Calculated properties

formula & symmetry & method & result \\
\hline
Y2BiGaS6 & P21/m, No. 11 & r2SCAN shifted to the HSE06 gap + spin-orbit coupling & refractive index at 589 nm in a direction 8° from the a axis 2.70; index of refraction at 589 nm almost perpendicular to the ab-plane 2.76; b-axis refractive index at 589 nm 2.91 \\
ordered Na0.5Li0.5AgCl2 & Pmn21, No. 31 & r2SCAN+rVV10 shifted to the HSE06 gap & a-axis refractive index at 589 nm 1.92; b-axis refractive index at 589 nm 1.90; refractive index nc at 589 nm 1.90 \\
NaNbCl6 & P21/c & r2SCAN+rVV10 shifted to the HSE06 gap & refractive index at 589 nm at 30° to the c axis 2.10; refractive index at 589 nm in a direction 31° from the a axis 2.15; b-axis refractive index at 589 nm 2.16 \\
CsRb2Au3 & P4/mmm, No. 123 & r2SCAN shifted to the HSE06 gap + spin-orbit coupling & ordinary refractive index at 589 nm 3.21; refractive index nc at 589 nm 3.24 \\
C11H10N2O2 & Cc & r2SCAN+rVV10 shifted to the HSE06 gap & refractive index at 589 nm at 45° to the c axis 1.70; refractive index at 589 nm in a direction 13° from the a axis 1.80; b-axis refractive index at 589 nm 1.85 \\
CeMnBr6 & P-31m, No. 162 & r2SCAN+U+rVV10 shifted to the HSE06 gap & ordinary refractive index at 589 nm 2.21; refractive index nc at 589 nm 2.91 \\
Rb3La2CeO6 & C2/m, No. 12 & r2SCAN+U shifted to the HSE06 gap & n(589 nm, E ⊥ ab) 1.83; a-axis refractive index at 589 nm 1.90; b-axis refractive index at 589 nm 1.90 \\
YNpO4(OH)2 & P-1 & r2SCAN shifted to the HSE06 gap & refractive index at 589 nm at 58° to the c axis 1.82; refractive index at 589 nm in a direction 24° from the a axis 2.11; refractive index at 589 nm for light polarized at 53° to b 2.13 \\
La2HAsO & I-4m2 & r2SCAN shifted to the HSE06 gap & ordinary refractive index at 589 nm 3.39; refractive index nc at 589 nm 3.43 \\
TbDyNBrCl2 & C2/m, No. 12 & r2SCAN+rVV10 shifted to the HSE06 gap & refractive index at 589 nm in a direction 22° from the a axis 2.07; b-axis refractive index at 589 nm 2.11; refractive index at 589 nm at 51° to the c axis 2.13 \\
NaSr2CmTi4O12 & P-42m, No. 111 & r2SCAN shifted to the HSE06 gap & ordinary refractive index at 589 nm 2.35; refractive index nc at 589 nm 2.37 \\
RbLaHgSe3 & Cmcm, No. 63 & r2SCAN+rVV10 shifted to the HSE06 gap & a-axis refractive index at 589 nm 2.69; b-axis refractive index at 589 nm 2.56; refractive index nc at 589 nm 2.73 \\
Tl5Br2Cl3 & C2/m & r2SCAN+rVV10 shifted to the HSE06 gap & b-axis refractive index at 589 nm 2.24; refractive index at 589 nm in a direction 8° from the a axis 2.28; index of refraction at 589 nm almost perpendicular to the ab-plane 2.29 \\
AsPSe3 & Ima2, No. 46 & r2SCAN+rVV10 shifted to the HSE06 gap & a-axis refractive index at 589 nm 2.23; b-axis refractive index at 589 nm 2.63; refractive index nc at 589 nm 3.12 \\
PbAl2I2Br6 & C2/m & r2SCAN+rVV10 shifted to the HSE06 gap & b-axis refractive index at 589 nm 1.91; refractive index at 589 nm at 8° to the c axis 1.99; principal refractive index at 589 nm (axis close to the bc-plane normal) 2.06 \\
CsK2OCl & P4/mmm & r2SCAN+rVV10 shifted to the HSE06 gap & ordinary refractive index at 589 nm 1.69; refractive index nc at 589 nm 1.70 \\